{"compound": "Zr2Fe2GeSiC", "space_group": "Cm, No. 8", "method": "DFT-r2SCAN", "remark": "metallic, and in good metals electrons carry most of the heat", "Pugh's ratio B/G": 1.72, "P-wave velocity V_P [km s⁻¹]": 6.53, "speed of sound (transverse waves) [km s⁻¹]": 3.74, "average sound velocity [km s⁻¹]": 4.16, "θ_D [K]": 509, "κ_min [W/m-K]": 1.3}
{"compound": "Gd6MoO12", "space_group": "R-3, No. 148", "method": "DFT-r2SCAN", "effective mass of electrons in the (001) plane [m₀]": 15, "c-axis electron effective mass [m₀]": 5.0}
{"compound": "amorphous La60Ti35Si5 oxide", "method": "r2SCAN+rVV10", "remark": "a learned potential made the glass", "high-frequency dielectric constant ε_∞": 4.33, "static dielectric constant ε_0": 24.0}
{"compound": "In4As3Se", "space_group": "I-42m, No. 121", "method": "r2SCAN with the coupling to phonons", "γ (r2SCAN, with SOC correction if any) [mJ/(mol K²)]": 6.44}
{"compound": "MgPd3Ga", "space_group": "Cmcm", "method": "DFT-r2SCAN", "E_form [eV per atom]": -0.6}
{"compound": "MgHg3S4", "space_group": "P3m1, No. 156", "method": "DFT-r2SCAN", "lowest q = 0 optical phonon frequency ν_opt (minus sign if imaginary) [cm⁻¹]": 20.52}
{"compound": "Ag3Sn2", "space_group": "C2/m, No. 12", "method": "HSE12s", "calculated VBM–CBM gap [eV]": 0.0}
{"compound": "TaV3C4", "space_group": "Pm-3m, No. 221", "method": "DFT-r2SCAN", "ρ_calc [g cm⁻³]": 8.270, "average distance from each atom to its closest neighbor [Å]": 2.124, "cell parameter a [Å]": 4.248, "mean nearest-neighbour (NN) distance of tantalum for a coordination number of 6 [Å]": 2.124, "mean nearest-neighbour (NN) distance of vanadium for a coordination number of 6 [Å]": 2.124}
{"compound": "Eu3Sc2Sb3O14", "space_group": "Cm", "method": "DFT-r2SCAN", "total magnetic moment per atom [μ_B/atom]": 0.9}
{"compound": "SrCu3InS4", "space_group": "Ama2, No. 40", "method": "DFT-HSE06", "calculated direct gap E_g,dir [eV]": 2.066, "median energy of optical excitations [eV]": 6.261}
{"compound": "FeSb2O6", "space_group": "P4_2/mnm, No. 136", "method": "DFT-r2SCAN", "average volume per atom [Å3/atom]": 11}
{"compound": "o'-P2O5", "space_group": "Pnma", "system": "at 600 K", "method": "r2SCAN+rVV10", "intragrain lattice thermal conductivity along a for a grain size of 100 nm [W/m-K]": 1.8, "intragrain lattice thermal conductivity along b for a grain size of 100 nm [W/m-K]": 6.4, "c-axis κ_ph within one 100 nm crystallite [W/m-K]": 2.6}
{"compound": "cubic CdS (110)/Lu2WO6 (001) heterojunction", "method": "r2SCAN+rVV10 with HSE06 band edges", "valence band offset E_v(CdS) − E_v(Lu2WO6) [eV]": 1.87, "conduction band offset E_c(CdS) − E_c(Lu2WO6) [eV]": -0.77}
{"compound": "Mg3MnN2O", "space_group": "P4/mmm", "method": "rVV10", "density of states within about 0.2 eV of the Fermi energy [states/eV per atom]": 0.282, "degree of spin polarisation around E_F [%]": 37.87, "highest spin magnetic moment among all atomic sites [Bohr magnetons]": 2.721}
{"compound": "Ti2Rh2GaAl", "space_group": "P-6m2, No. 187", "method": "DFT-r2SCAN", "density of states within about 0.2 eV of the Fermi energy [states/eV per atom]": 0.604}
{"compound": "Sr5Sn3", "space_group": "I4/mcm, No. 140", "system": "(001) slab, top layer 2 Sr, then SrSn2", "method": "DFT-r2SCAN", "work function φ [eV]": 2.9}
{"compound": "TeSe2", "space_group": "C2/m, No. 12", "method": "r2SCAN+rVV10", "single-layer ionization energy (IE) [eV]": 5.49, "monolayer EA [eV]": 3.79, "monolayer thickness t (top to bottom atomic plane) [Å]": 1.81, "bulk interlayer spacing [Å]": 4.81, "closest interlayer contact distance [Å]": 3.56}
{"compound": "Pb2VO2F5", "space_group": "P-1, No. 2", "method": "r2SCAN+SOC", "hole-band spin splitting [meV]": 0.00, "α (VB spin splitting) [eV Å]": 0.00, "magnitude of the conduction-band spin splitting [meV]": 0.00, "SOC-induced spin-splitting parameter α (conduction band) [eV Å]": 0.00}
{"compound": "KSbO3", "space_group": "Fd-3m, No. 227", "method": "DFT-HSE06", "calculated VBM–CBM gap [eV]": 3.1}
{"compound": "Cr2Mn3Al", "space_group": "P4/mmm, No. 123", "system": "+3% biaxial strain in the (001) plane", "method": "HSEsol", "remark": "without LO-TO splitting", "highest optical phonon frequency at Γ [cm⁻¹]": 439}
{"compound": "Ba4Sn3O10", "space_group": "I4/mmm", "system": "interstitial O, in the growth that favours it most", "method": "r2SCAN with HSE06 band edges", "remark": "further charges may be stable", "defect formation enthalpy with the Fermi energy at midgap [eV]": 2.03}
{"compound": "MgMoPt6", "space_group": "P4/mmm", "method": "DFT-r2SCAN", "total magnetic moment per atom [μ_B/atom]": 0.0}
{"compound": "TlPdNpTe3", "space_group": "P2_1/m, No. 11", "method": "r2SCAN+rVV10", "orbital-resolved DOS at E_F for Tl 6s (eV⁻¹ per Tl atom)": 0.041, "orbital-resolved DOS at E_F for Tl 6p (eV⁻¹ per Tl atom)": 0.049, "orbital-resolved DOS at E_F for Pd 4d (eV⁻¹ per Pd atom)": 0.55, "orbital-resolved DOS at E_F for Np 6d (eV⁻¹ per Np atom)": 0.17, "orbital-resolved DOS at E_F for Np 5f (eV⁻¹ per Np atom)": 0.41, "orbital-resolved DOS at E_F for Te 5s (eV⁻¹ per Te atom)": 0.007}
{"compound": "RbAg3SeS", "space_group": "C2/m, No. 12", "method": "DFT-r2SCAN", "m*_DOS (electrons) [m₀]": 0.20, "CB effective density of states at 300 K [cm^-3]": 2.2e+18, "E_CB2 − E_CB1 [eV]": 1.32, "hole mass [m₀]": 0.62, "density-of-states mass m_d* for holes [m₀]": 2.2, "N_V (300 K) [cm^-3]": 8.2e+19}